formula, symmetry, theory, result
olivine GeMn2S4, -, r2SCAN, elastic tensor component C11 92.0 GPa; elastic tensor component C12 39.1 GPa; elastic tensor component C13 35.6 GPa; elastic tensor component C22 92.0 GPa; elastic tensor component C23 35.5 GPa; elastic tensor component C33 142 GPa
monoclinic AgBa2Ga2, No. 12, r2SCAN, elastic tensor component C11 39.6 GPa; elastic tensor component C12 22.8 GPa; elastic tensor component C13 18.2 GPa; elastic tensor component C22 53.7 GPa; elastic tensor component C23 17.2 GPa; elastic tensor component C33 40.1 GPa
RbKCsRhH6, P3m1, PBEsol, minimum optical phonon frequency ω_min at the Γ point (imaginary modes negative) 33.70 cm⁻¹; mean electronic dielectric constant ε_∞ 2.757; n_∞ (orientational average) 1.661; optical anisotropy Δn (n_e − n_o) 0.029
orthorhombic BaN5NpTh2, No. 71, r2SCAN, number of 6d electrons per neptunium atom in filled states 1.7; occupied Np 6d band centre relative to the VBM -4.11 eV; number of 5f electrons per neptunium atom in filled states 3.8; occupied Np 5f band centre relative to the VBM -2.02 eV; number of 2p electrons per nitrogen atom in filled states 3.9; occupied N 2p band centre relative to the VBM -2.98 eV